With DFT-r2SCAN, we obtain for rhombohedral Pt2CuAu (R-3m) an elastic shear modulus of 57.2 GPa, a tensile modulus of 157 GPa, a Poisson's ratio ν of 0.38, a crystallographic density D_x of 18 g cm⁻³, a K of 210 GPa and a universal elastic anisotropy (A_U) of 1.4.
With DFT-r2SCAN, we obtain for orthorhombic SrCo2AsN (Cmcm) an intraband plasma frequency of 1.87 eV, a root-mean-square Fermi velocity of 2.00 ×10⁵ m/s, a ρλ of 29.5 ×10⁻¹⁶ Ω m², a minimum unscreened plasma frequency of 1.74 eV, a Drude plasma energy (maximum over directions) of 2.11 eV and a resistivity × MFP along the best axis of 22.2 ×10⁻¹⁶ Ω m².
Calculations on C-site N in tetragonal calcium dicarbide (I4/mmm) with DFT-HSE06 yield a (+/0) defect level above the top of the valence band of 2.54 eV and a (+/0) defect level below the bottom of the conduction band of 0.07 eV.
With DFT-r2SCAN, we obtain for PuGe2 (I41/amd) a Fermi-level DOS including spin-orbit effects of 0.87 per eV per atom.
With r²SCAN+U, we obtain for cuprosklodowskite (CuU2Si2O10(OH)2·6H2O) a distance to the convex hull of 3 meV/atom, a crystallographic density D_x of 3.88 g cm⁻³ and a formation enthalpy with spin-orbit coupling of -1.900 eV atom⁻¹. In the lab, CuU2Si2O10(OH)2·6H2O (P-1) shows a density of 3.83 g/cm³ (cuprosklodowskite).
With DFT-r2SCAN, we obtain for CuAl2 on GaAs(110) an energy per unit interface area of 0.91 J m-2.
With r²SCAN+rVV10, we obtain for orthorhombic K2CuBr3 (Pnma) a bulk modulus B_0 of 21 GPa.
Calculations on Ru7Co (Fm-3m) with PBEsol+DMFT yield a largest screened d-shell local moment in the paramagnetic phase of 0.263 μ_B, a largest unscreened (instantaneous) d-shell local moment of 1.591 μ_B and a quasiparticle mass enhancement of 1.275.
Calculations on monoclinic Li2TcGaH6 (Cm) with DFT-r2SCAN yield an electron DOS mass m_de of 5.3 m_0, an effective DOS N_c (T = 300 K) of 3.1e+20 cm^-3, an energy offset of the second conduction band from the first of 0.21 eV, a hole mass of 1.2 m_0, a m_dh* of 2.6 m_0 and an effective DOS N_v (T = 300 K) of 1e+20 cm^-3.
Calculations on monoclinic La3Rh4Sn2 (C2/m) with DFT-r2SCAN yield a bare Drude plasma energy of 3.20 eV, a minimum unscreened plasma energy over polarizations of 2.15 eV, a lowest plasmon frequency of 11.81 eV, a solar-weighted absorptance of an optically thick sample of 45 %, a T_lum (film thickness 10 nm) of 25 % and a hyperbolic spectral bandwidth Δ(ħω) of 0.00 eV.
Calculations on cubic rubidium lead trifluoride with DFT-r2SCAN yield an elastic shear modulus of 15.9 GPa, a tensile modulus of 42.7 GPa, a Poisson's ratio ν of 0.34, a crystallographic density D_x of 5.26 g cm⁻³, a K of 45.3 GPa and a universal elastic anisotropy (A_U) of 4.3.
With r²SCAN+U+rVV10, we obtain for KAg2MnCl8 (P-1) a Mn-site V_zz of -0.64 ×10²¹ V/m², a Mn-site field-gradient asymmetry parameter of 0.78, a size of the Mn NMR quadrupolar coupling C_Q of 5.10 MHz and a highest ν_NQR(Mn) of 1.40 MHz.
With r²SCAN with spin–orbit coupling, we obtain for tetragonal HfCo2Pd (P4/mmm) an orbital magnetic moment of hafnium with spins along c of -0.015 μ_B, an orbital magnetic moment of cobalt with spins along c of 0.063 μ_B, an orbital magnetic moment of palladium with spins along c of 0.007 μ_B, a Co orbital magnetic moment (spin quantization axis along a) of 0.062 μ_B and a Pd orbital magnetic moment (spin quantization axis along a) of 0.005 μ_B.
Calculations on WMo4Si3 (I4/mcm) with DFT-r2SCAN yield a density of states at the Fermi level of 0.51 per eV per atom.
With G₀W₀@HSE06, we obtain for defect chalcopyrite ZnGa2Se4 (I-4) (on the r2SCAN structure) a theoretical electronic band gap of 3.10 eV. Measurements on ZnGa2Se4 (I-4) find a band gap of 2.2 eV (defect chalcopyrite, 298 K, approximate).
Calculations on Ca2Co2Ge2C (C2/m) with DFT-r2SCAN yield a magnetization M of 0.00 μB per atom.